monoclinic NiFeS4 (space group No. 14) by r2SCAN shifted to the HSE06 gap => principal refractive index at 589 nm (26° from a) 3.80, n (E ∥ b, λ = 589 nm) 3.91, refractive index (589 nm, 26° from c) 3.93
Mg8AuAl2 (space group Immm) by r²SCAN => 5d orbital population per Au atom (occupied states) 9.8, normalized first moment of the occupied Au 5d projected density of states about EF -5.33 eV, 3p orbital population per Al atom (occupied states) 3.8, normalized first moment of the occupied Al 3p projected density of states about EF -2.48 eV
rhombohedral MnPt3Se8 (space group No. 166) by r2SCAN+rVV10 => mean phonon frequency ⟨ω⟩ for Mn atoms 216 1/cm, mean phonon frequency ⟨ω⟩ for Pt atoms 144 1/cm, mean phonon frequency ⟨ω⟩ for Se atoms 166 1/cm
orthorhombic NdCrS3 (space group No. 62) by r²SCAN => Pugh's ratio B/G 1.70, longitudinal sound velocity vL 5.76 km/s, transverse acoustic velocity 3.30 km/s, average elastic wave velocity vm 3.67 km/s, Debye temperature θD 408 K, amorphous limit of the lattice thermal conductivity 0.96 W/(m·K)
trigonal RbBi(SeO4)2 (space group No. 147) by r²SCAN => bulk modulus K 16 GPa
monoclinic Ag3TaF8 (space group No. 15) by r²SCAN => ⟨q_Bader⟩(Ag) 0.82 e, ⟨q_Bader⟩(Ta) 3.28 e, ⟨q_Bader⟩(F) -0.72 e
HfO2 (100) [Pca2_1]/SiO2 (001) [P4_12_12] by r2SCAN+rVV10 => minimum interfacial distance 1.63 angstrom, potential step due to the interface dipole -0.40 eV
MoSeTe/MoSi2N4 van der Waals heterostructure by r2SCAN+rVV10 with HSE06 band edges (remark: this method failed a lab check: barrier for holes) => valence-band offset (bottom layer minus the top layer) -1.03 eV
Ti2C (100) [Fd-3m]/NbN (100) [Fm-3m] by r2SCAN+rVV10 => work of separation (WoS) 4.49 J/m^2, minimum interfacial distance 2.01 angstrom, Φ(film) − Φ(substrate) 0.69 eV
triclinic RbGeNbS5 (space group No. 2) by r2SCAN+rVV10 => hole mass 15° off the a-axis 1.4 m0, hole mass along an axis tilted 25° from [1−10] 2.1 m0, hole effective mass at 12° from the c* axis 4.4 m0
PtSeS on WSi2N4 by r2SCAN+rVV10 => binding energy between the layers 17.77 meV Å⁻², van der Waals gap 3.306 angstrom, interface dipole barrier 0.169 eV
monoclinic C2N2O6S2 (space group No. 15), under 6 GPa by r2SCAN+D3(BJ) => theoretical band-gap energy 4.1 eV
tetragonal Ca2CuAg (space group No. 123) by r²SCAN => mean atomic volume 24 Å³/atom
tetragonal Sr2Pd4Ge3Si (space group No. 115) by r²SCAN => spectral reflectance R(λ) at 450 nm 51 %, spectral reflectance R(λ) at 550 nm 67 %, spectral reflectance R(λ) at 633 nm 71 %, spectral reflectance R(λ) at 650 nm 72 %
brookite titanium dioxide, +1.6% axial strain along [001] at fixed cross-section by GGA-PBEsol (remark: without LO-TO splitting) => highest phonon wavenumber at q = 0 (without LO–TO splitting) 823 1/cm [measured: unstrained TiO2 (rutile, P42/mnm): highest zone-centre phonon = 826 cm⁻¹ (Raman-active B2g mode)]
orthorhombic La4Ni3O10 (La4310) (space group No. 64) by r²SCAN => net magnetic moment μ 0.2 μB/atom
tetragonal VCrPd4 (space group No. 123) by r²SCAN => orbital-resolved DOS at EF for V 3d (eV⁻¹ per V atom) 1.82, orbital-resolved DOS at EF for Cr 3d (eV⁻¹ per Cr atom) 1.25, orbital-resolved DOS at EF for Pd 4d (eV⁻¹ per Pd atom) 0.61
Sc3Cu2Ag3 (space group P-62m) by r²SCAN (remark: metallic, and in good metals electrons carry most of the heat) => Pugh's ratio B/G 2.51, longitudinal sound velocity vL 4.55 km/s, transverse acoustic velocity 2.32 km/s, average elastic wave velocity vm 2.60 km/s, Debye temperature θD 296 K, amorphous limit of the lattice thermal conductivity 0.75 W/(m·K)
Zr (10-11) [P6_3/mmc]/PbSe (100) [Fm-3m] by r2SCAN+rVV10 (remark: this method failed a lab check: work of separation) => work of separation (WoS) 2.59 J/m^2
hexagonal Re2C (space group No. 194) by r²SCAN => C33 1002 GPa, C44 267 GPa
monoclinic Ca11Fe2N10 (space group No. 8) by r²SCAN => convex hull distance ΔE_hull 38 meV/atom, E_coh 4.38 eV per atom, density 2.87 g/cc
rhombohedral Sc4PdZnGa2 (space group No. 166) by r²SCAN => nearest-neighbour Sc–Pd distance 2.85 angstrom, nearest-neighbour Sc–Ga distance 2.86 angstrom, nearest-neighbour Sc–Zn distance 2.89 angstrom
rhombohedral Zr2Co3Ni (space group No. 166), +1.5% biaxial strain parallel to (10-10) by EAM (force field) => mean atomic volume 14 Å³/atom
Pt (111) [Fm-3m]/Ta2Se (001) [P4/nmm] by r2SCAN+rVV10 => work of separation (WoS) 1.47 J/m^2, minimum interfacial distance 2.45 angstrom, Φ(film) − Φ(substrate) 2.09 eV